Calculated properties

hexagonal FrScPo2 (space group No. 194) by r²SCAN shifted to the HSE06 gap + SOC → refractive index for 589 nm light polarised normal to the c axis 2.97, refractive index for 589 nm light polarised parallel to the c-axis 2.89
La6Sb2TeS3 (space group C2/m) by r²SCAN+rVV10 → ε′(633 nm) 4.1, imaginary relative permittivity (2nk) at 633 nm 4.6